DFT results

## monoclinic Sr2MgTeO6 (C2/m, No. 12)
MACE-MPA-0+D3(BJ) (machine-learned potential) results
volume of the conventional unit cell: 251.7 Å³
number of atoms in the cell: 20

## hexagonal close-packed Ta
rSCAN results
volume of the conventional unit cell (2 atoms): 36.95 Å³
volume per atom: 18.48 Å³

## hexagonal SbNbC2 (P6_3mc, No. 186)
DFT (PBE) results
volume of the conventional unit cell (8 atoms): 160.2 Å³

## trigonal Cd2HgS2Se (P3m1, No. 156)
SevenNet-0+D3(BJ) (machine-learned potential) results
volume of the conventional unit cell (Z = 2): 320.4 Å³
volume per atom: 26.70 Å³